First-principles data

| Formula | Symmetry | Case | Method | γel [mJ/(mol K²)] |
|---|---|---|---|---|
| Ru5Ga | Cmmm | on the lattice of Fe5Ga | PBEsol+DMFT | 14.046 |